Calculated properties

Bi6 La1 Y5(010) (C2/m), 20.0 Å film by r2SCAN => work function φ 3.91 eV
Mo3 N2(0001) (R-3m), Mo-terminated, with N beneath by r2SCAN => work function φ 4.70 eV
Al5 Co2(10-11) (P6₃/mmc), terminated by 2 Al, with 2 Al and Al beneath by r2SCAN => work function φ 4.11 eV
Nb1 Sn1 Ti2(110) (Cmcm), 10.4 Å film by PBEsol => work function φ 4.20 eV